First-principles data

Compound	Space group	Case	Method	Result
Sr3GaO2	Pmmn	-	r²SCAN	mass density 4.69 g/cm^3; cohesive energy (E_coh) 4.42 eV per atom; density of states at the Fermi energy 0.194 per eV per atom
cubic CaF2 (110)/orthorhombic CaBr2 (110) stack	-	-	r2SCAN+rVV10	ideal work of separation (W_sep) 0.157 J/m^2; minimum interfacial distance 2.98 Å; dipole potential step across the interface -0.237 eV
V12AlGe3	Pmmm	-	r²SCAN	mass density 6.59 g/cm^3
rhombohedral Ni3S2 (21-31)/monoclinic BaTi2O5 (10-1) stack, coincidence cell 2	-	-	r2SCAN+rVV10	minimum interfacial distance 1.92 Å; dipole potential step across the interface 1.45 eV
ZrSi2	Cmcm	-	r²SCAN	net spin moment 0.00 μB/atom
SrCo3(P2O7)2	P21/c	-	r2SCAN+U	first-neighbor distance r(P–O) 1.51 Å; first-neighbor distance r(Co–O) 2.08 Å; first-neighbor distance r(Sr–O) 2.57 Å
LiCu6 (3-2-12) surface	R-3	-	r²SCAN	E_vac − E_F 4.11 eV
P-Cu2WS4	-	at 300 K	r2SCAN+rVV10	lattice thermal conductivity 7.5 W/mK; k_L (no isotope scattering) 7.5 W/mK; lattice contribution to the thermal conductivity with 100 nm grains 4.5 W/mK; lattice contribution to the thermal diffusivity 4.4 mm²/s; constant-volume volumetric heat capacity ρc_v 1.71 MJ/(m³ K); heat-capacity-weighted relative anharmonic linewidth (% of phonon frequency) 1.5